- pyrite-type MgSe2 (#205): ensemble Monte Carlo (on r²SCAN's valleys corrected by HSE06) drift velocity of electrons at 100 kV/cm 0.21 10⁷ cm/s
- MgCdSi2P4 (I-4): ensemble Monte Carlo (on r²SCAN's valleys corrected by HSE06) drift velocity of electrons at 100 kV/cm 1.19 10⁷ cm/s
- monoclinic Cu2Al2TeS3 (#5): ensemble Monte Carlo (on r²SCAN's valleys corrected by HSE06) drift velocity of electrons at 100 kV/cm 1.37 10⁷ cm/s